Calculated properties

M'-EuTaO4 | r2SCAN | mean phonon frequency (Eu) 142 cm-1 | mean phonon frequency (Ta) 182 cm-1 | mean phonon frequency (O) 444 cm-1